Within r2SCAN+U, NaLaNiWO6 (P21/m, no. 11) is found to have a 5d orbital population per W atom (occupied states) of 3.0, a mean energy of the filled tungsten 5d states measured from the valence band edge of -4.43 eV, a 2p orbital population per O atom (occupied states) of 4.9 and a mean energy of the filled oxygen 2p states measured from the valence band edge of -2.47 eV.
Rb6Si10O23 (P-62m) was studied in r2SCAN, where its 4p orbital population per Rb atom (occupied states) equals 6.0, its mean energy of the filled rubidium 4p states measured from the valence band edge equals -9.10 eV, its 3p orbital population per Si atom (occupied states) equals 0.9, its mean energy of the filled silicon 3p states measured from the valence band edge equals -5.11 eV, its 2p orbital population per O atom (occupied states) equals 5.2 and its mean energy of the filled oxygen 2p states measured from the valence band edge equals -3.10 eV.
C3H9Li2NO7S (P-1, no. 2) was studied in r2SCAN+rVV10, where its 2p orbital population per C atom (occupied states) equals 2.6, its mean energy of the filled carbon 2p states measured from the valence band edge equals -4.63 eV, its 2p orbital population per O atom (occupied states) equals 4.9, its mean energy of the filled oxygen 2p states measured from the valence band edge equals -2.56 eV, its 2p orbital population per N atom (occupied states) equals 4.0 and its mean energy of the filled nitrogen 2p states measured from the valence band edge equals -6.93 eV.
Within r2SCAN+rVV10, Tl2(C2H2O4)(C2O4) (P21/c, no. 14) is found to have a 2p orbital population per C atom (occupied states) of 1.9, a mean energy of the filled carbon 2p states measured from the valence band edge of -6.87 eV, a 2p orbital population per O atom (occupied states) of 4.7 and a mean energy of the filled oxygen 2p states measured from the valence band edge of -3.80 eV.
K2Pb3Br8 (C2/m, no. 12) was studied in r2SCAN+rVV10, where its 3p orbital population per K atom (occupied states) equals 6.0, its mean energy of the filled potassium 3p states measured from the valence band edge equals -12.23 eV, its 6s orbital population per Pb atom (occupied states) equals 2.0, its mean energy of the filled lead 6s states measured from the valence band edge equals -6.21 eV, its 6p orbital population per Pb atom (occupied states) equals 1.4 and its 4p orbital population per Br atom (occupied states) equals 5.5.
Within r2SCAN+rVV10, Ba3SeF3 (R-3) is found to have a 5p orbital population per Ba atom (occupied states) of 6.0, a mean energy of the filled barium 5p states measured from the valence band edge of -14.55 eV, a 4p orbital population per Se atom (occupied states) of 5.4, a mean energy of the filled selenium 4p states measured from the valence band edge of -3.47 eV, a 2p orbital population per F atom (occupied states) of 5.7 and a mean energy of the filled fluorine 2p states measured from the valence band edge of -7.07 eV.
Within r2SCAN+U, Li5Cr2V3O10 (P-1, no. 2) is found to have a 3d orbital population per Cr atom (occupied states) of 4.1, a mean energy of the filled chromium 3d states measured from the valence band edge of -2.88 eV, a 3d orbital population per V atom (occupied states) of 3.2, a mean energy of the filled vanadium 3d states measured from the valence band edge of -2.56 eV, a 2p orbital population per O atom (occupied states) of 5.1 and a mean energy of the filled oxygen 2p states measured from the valence band edge of -4.23 eV.
Within r2SCAN+rVV10, SbF3 (Ama2) is found to have a 5s orbital population per Sb atom (occupied states) of 1.7, a mean energy of the filled antimony 5s states measured from the valence band edge of -4.84 eV, a 5p orbital population per Sb atom (occupied states) of 1.1, a mean energy of the filled antimony 5p states measured from the valence band edge of -3.71 eV, a 2p orbital population per F atom (occupied states) of 5.6 and a mean energy of the filled fluorine 2p states measured from the valence band edge of -3.38 eV.
Within r2SCAN, Cs3SrZn2F9 (P-3m1, no. 164) is found to have a 5p orbital population per Cs atom (occupied states) of 5.9, a mean energy of the filled cesium 5p states measured from the valence band edge of -5.01 eV, a 3d orbital population per Zn atom (occupied states) of 10, a mean energy of the filled zinc 3d states measured from the valence band edge of -2.89 eV, a 2p orbital population per F atom (occupied states) of 5.8 and a mean energy of the filled fluorine 2p states measured from the valence band edge of -1.71 eV.
Rb9Au3O2 (P-3m1) was studied in r2SCAN, where its 4p orbital population per Rb atom (occupied states) equals 5.9, its centroid of the occupied Rb 4p PDOS (EF = 0) equals -12.92 eV, its 5d orbital population per Au atom (occupied states) equals 9.9, its centroid of the occupied Au 5d PDOS (EF = 0) equals -4.12 eV, its 2p orbital population per O atom (occupied states) equals 5.3 and its centroid of the occupied O 2p PDOS (EF = 0) equals -1.85 eV.
ScRu2Sn (Fm-3m) was studied in r2SCAN, where its 3d orbital population per Sc atom (occupied states) equals 1.8, its centroid of the occupied Sc 3d PDOS (EF = 0) equals -1.93 eV, its 4d orbital population per Ru atom (occupied states) equals 7.6, its centroid of the occupied Ru 4d PDOS (EF = 0) equals -1.64 eV, its 5s orbital population per Sn atom (occupied states) equals 1.2 and its centroid of the occupied Sn 5s PDOS (EF = 0) equals -8.04 eV.
PbCe4S8 (C2/m, no. 12) was studied in r2SCAN+rVV10, where its 3p orbital population per S atom (occupied states) equals 4.5 and its centroid of the occupied S 3p PDOS (EF = 0) equals -2.42 eV.